trigonal Al4C2SeS in P3m1, #156 was studied in rev-vdW-DF2, where its cell volume (8 atoms) equals 129.0 Å³ and its volume per atom equals 16.12 Å³. Within BEEF-vdW, Cu7Ag2 in P-31m is found to have a cell volume (Z = 1) of 124.6 Å³ and a volume per atom of 13.85 Å³. Within PET-OMat-S (machine-learned potential), hexagonal TaAu3 in P63/mmc, #194 is found to have a cell volume (Z = 2) of 143.1 Å³ and a volume per atom of 17.89 Å³. tetragonal Cd8SeTe7 in P-42m, #111 was studied in Stillinger-Weber (force field), where its cell volume equals 530.3 Å³ and its number of atoms in the cell equals 16. monoclinic RbMn2Te4 in P2/m, #10 was studied in r²SCAN, where its cell volume equals 244.2 Å³ and its number of atoms in the cell equals 7. cubic LiCaF3 in Pm-3m, #221 was studied in GGA-PBE, where its cell volume equals 53.20 Å³ and its number of atoms in the cell equals 5. Within optB88-vdW, monoclinic TaHf2S4Se2 in Cm, #8 is found to have a cell volume (Z = 2) of 398.1 Å³. Within GGA-PBEsol, tetragonal LuScCuZn in P4/nmm, #129 is found to have a cell volume of 146.5 Å³, a number of atoms in the cell of 8 and a volume per atom of 18.31 Å³. Within GGA-PBEsol, tetragonal ScCo2BSi in I4mm, #107 is found to have a cell volume of 114.5 Å³ and a number of formula units Z of 2. trigonal RuSbBr6 in P-31m, #162 was studied in PBE+D3(BJ), where its cell volume equals 246.4 Å³, its number of atoms in the cell equals 8 and its volume per atom equals 30.79 Å³. Within r²SCAN+rVV10, KTlO2 in R-3m is found to have a cell volume (hexagonal axes, 12 atoms) of 185.6 Å³. CrB-type YGe in Cmcm was studied in PBEsol+D3(BJ), where its cell volume equals 170.0 Å³ and its number of atoms in the cell equals 8. Within optB86b-vdW, tetragonal LiAg2SbS4 in I-4, #82 is found to have a cell volume of 369.5 Å³ and a number of formula units Z of 2. cubic Co8PdS8 in Fm-3m, #225 was studied in r²SCAN, where its cell volume (Z = 4) equals 979.9 Å³. Within r²SCAN, tetragonal Ru2Rh2Cu2AlGa in P4mm, #99 is found to have a cell volume of 104.5 Å³ and a number of atoms in the cell of 8. LiInSeS in I212121 was studied in SevenNet-l3i5 (machine-learned potential), where its cell volume equals 403.8 Å³ and its number of formula units Z equals 4. tetragonal LaYBi in P4/nmm, #129 was studied in GGA-PBEsol, where its cell volume equals 188.5 Å³ and its number of formula units Z equals 2. Within r²SCAN, tetragonal CoCuAl in I4mm, #107 is found to have a cell volume of 69.37 Å³ and a number of atoms in the cell of 6. Within r²SCAN, calcite-type iron borate is found to have a cell volume (hexagonal axes) of 268.5 Å³ and a number of atoms in the cell of 30. hexagonal AuCoS2 in P63/mmc, #194 was studied in r²SCAN, where its cell volume equals 134.8 Å³ and its number of formula units Z equals 2. monoclinic Co3Pt7 in C2/m, #12 was studied in MACE-MPA-0 (machine-learned potential), where its cell volume (Z = 2) equals 289.6 Å³. Within MACE-MPA-0 (machine-learned potential), trigonal RbHgBiCl6 in P312, #149 is found to have a cell volume of 323.1 Å³ and a number of formula units Z of 1. orthorhombic Sc4SeS2 in Cmcm, #63 was studied in r²SCAN, where its cell volume (Z = 4) equals 536.8 Å³ and its volume per atom equals 19.17 Å³. Within WC, monoclinic Pd6AgAu3Sn2 in Cm, #8 is found to have a cell volume of 394.0 Å³, a number of atoms in the cell of 24 and a volume per atom of 16.42 Å³. chalcopyrite copper indium telluride was studied in BEEF-vdW, where its cell volume equals 515.2 Å³ and its number of atoms in the cell equals 16. cubic CsLi3Sn4Br12 in Im-3, #204 was studied in r²SCAN+rVV10, where its cell volume equals 1276 Å³, its number of formula units Z equals 2 and its volume per atom equals 31.91 Å³. Ba2CaWO6 in Fm-3m was studied in r²SCAN, where its cell volume equals 593.6 Å³ and its number of formula units Z equals 4. Within GGA-PBE, trigonal La5YO9 in P3m1, #156 is found to have a cell volume of 243.1 Å³ and a number of formula units Z of 1. monoclinic In3Al2Sb3P2 in C2/m, #12 was studied in PET-MAD-S 1.6 (machine-learned potential), where its cell volume equals 462.4 Å³ and its number of formula units Z equals 2. Within optB86b-vdW, rhombohedral ScInN2 in R-3m, #166 is found to have a cell volume (hexagonal axes) of 144.7 Å³ and a number of atoms in the cell of 12. BaSi in Pnma was studied in r²SCAN, where its cell volume equals 250.2 Å³, its number of formula units Z equals 4 and its volume per atom equals 31.28 Å³. Within GGA-PBE, orthorhombic Ag3Sb in Pmm2, #25 is found to have a cell volume (4 atoms) of 80.54 Å³.